First-principles data

With r2SCAN+U, we obtain for B-site ordered inverse spinel nickel ferrite (#91) an in-plane (ab) hole effective mass of 1.6 m_e and an effective hole mass along the crystallographic c axis of 2.1 m_e.
With r2SCAN+rVV10, we obtain for K2NaZn2H5C4O14 (P21/c) a valence-band hole effective mass at an angle of 3° to the reciprocal axis c* of 6.0 m_e, an effective hole mass parallel to b of 15 m_e and a hole effective mass at 3° from the a axis of 18 m_e.
Calculations on BiCa₃Sb (#59) with r2SCAN+rVV10 yield an effective hole mass parallel to b of 0.15 m_e, an effective hole mass along the crystallographic c axis of 0.74 m_e and an a-axis hole mass mh,a of 1.3 m_e.
With DFT (r2SCAN), we obtain for AlGaS₃ (#62) an a-axis hole mass mh,a of 1.6 m_e, an effective hole mass along the crystallographic c axis of 1.8 m_e and an effective hole mass parallel to b of 3.6 m_e.
With DFT (r2SCAN), we obtain for AlBaF₆Na (#33) an effective hole mass parallel to b of 19 m_e.
With DFT (r2SCAN), we obtain for InMnSe₃Ti (#11) a hole effective mass mh* at 26° to the [101] axis of 0.75 m_e, an effective hole mass parallel to b of 1.3 m_e and a hole effective mass mh* at 10° to the [10−1] axis of 11 m_e.
With DFT (r2SCAN), we obtain for NaLiZnS2 (P3m1) an in-plane (ab) hole effective mass of 1.3 m_e and an effective hole mass along the crystallographic c axis of 6.6 m_e.
Calculations on Ba₂Cu₂SSe₂ (#12) with r2SCAN+rVV10 yield an effective hole mass parallel to b of 0.48 m_e, a mh at 12° to [001] of 1.7 m_e and a hole mass 12° off the bc-plane normal of 9.6 m_e.
Calculations on BaYAuSe2S (Cmcm) with r2SCAN+rVV10 yield an a-axis hole mass mh,a of 0.28 m_e, an effective hole mass parallel to b of 1.0 m_e and an effective hole mass along the crystallographic c axis of 1.2 m_e.
Calculations on BiO₄Pa (#141) with DFT (r2SCAN) yield an in-plane (ab) hole effective mass of 0.67 m_e and an effective hole mass along the crystallographic c axis of 10 m_e.
With r2SCAN+U, we obtain for Cr₂MoNa₃O₆ (#12) a hole effective mass at 8° from the a axis of 1.8 m_e, an effective hole mass parallel to b of 3.0 m_e and a valence-band hole effective mass at an angle of 8° to the reciprocal axis c* of 5.0 m_e.
Calculations on holmium(III) telluride (#70) with r2SCAN+rVV10 yield an effective hole mass parallel to b of 0.46 m_e, an a-axis hole mass mh,a of 0.46 m_e and an effective hole mass along the crystallographic c axis of 0.48 m_e.
Calculations on O₂₄P₆PbTa₃ (#146) with DFT (r2SCAN) yield an in-plane (ab) hole effective mass of 13 m_e and an effective hole mass along the crystallographic c axis of 9.8 m_e.
Calculations on magnesium thiogallate (#111) with DFT (r2SCAN) yield an in-plane (ab) hole effective mass of 1.0 m_e and an effective hole mass along the crystallographic c axis of 9.9 m_e.
With DFT (r2SCAN), we obtain for Cs₂O₈P₂Th (#141) an in-plane (ab) hole effective mass of 1.9 m_e and an effective hole mass along the crystallographic c axis of 15 m_e.
With r2SCAN+rVV10, we obtain for Li₃NdPm₂Te₆ (#12) an effective mass of holes along c* of 0.23 m_e, an effective hole mass parallel to b of 1.3 m_e and an a-axis hole mass mh,a of 1.4 m_e.
With DFT (r2SCAN), we obtain for Ca₃Na₃O₈Re (#166) an in-plane (ab) hole effective mass of 1.8 m_e and an effective hole mass along the crystallographic c axis of 13 m_e.
Calculations on C13H18N2O3Sn (P-1) with r2SCAN+rVV10 yield a hole effective mass mh* at 6° to the [011] axis of 3.1 m_e, a hole effective mass mh* at 12° to the [01−1] axis of 8.9 m_e and a hole mass 7° off the bc-plane normal of 21 m_e.
Calculations on Cl₃Pm₂ (#12) with r2SCAN+rVV10 yield a hole effective mass at 6° from the a axis of 2.1 m_e, an effective hole mass parallel to b of 2.1 m_e and a valence-band hole effective mass at an angle of 6° to the reciprocal axis c* of 11 m_e.
With DFT (r2SCAN), we obtain for BiCK₂O₇P (#11) an effective hole mass parallel to b of 0.52 m_e and an a-axis hole mass mh,a of 11 m_e.
With r2SCAN+rVV10, we obtain for FrHgLuS₃ (#63) an a-axis hole mass mh,a of 0.41 m_e, an effective hole mass along the crystallographic c axis of 1.4 m_e and an effective hole mass parallel to b of 17 m_e.
Calculations on monoclinic gadolinium tungstate with DFT (r2SCAN) yield a hole effective mass mh* at 6° to the [101] axis of 4.7 m_e, an effective hole mass parallel to b of 5.1 m_e and a hole effective mass mh* at 18° to the [10−1] axis of 14 m_e.
With DFT (r2SCAN), we obtain for FrIO3 (R3m) an in-plane (ab) hole effective mass of 1.6 m_e and an effective hole mass along the crystallographic c axis of 0.80 m_e.
Calculations on anti-Ruddlesden-Popper Ba₄OSb₂ (#139) with r2SCAN+rVV10 yield an in-plane (ab) hole effective mass of 0.26 m_e and an effective hole mass along the crystallographic c axis of 4.5 m_e.